DFT results

L12 Co$_{3}$Pt was studied in DFT-HSE06, where its net magnetic moment equals 6.47 μB/formula unit.
cubic Mn$_{3}$SnN [Pm$\bar{3}$m, cubic] was studied in DFT-HSE06 (remark: other calculations of this phase find no net moment), where its net magnetic moment equals 9.78 μB/formula unit.
C14 Be2Fe [P63/mmc] was studied in DFT-PBEsol, where its net magnetic moment equals 1.71 μB/formula unit.
hexagonal Ca$_{2}$ZnSiTe [P6$_{3}$/mmc, hexagonal] was studied in DFT-HSE06, where its net magnetic moment equals 0.00 μB/formula unit.